* NaFe4Sb12 skutterudite: r2SCAN meta-GGA atomic volume 23 Å³ per atom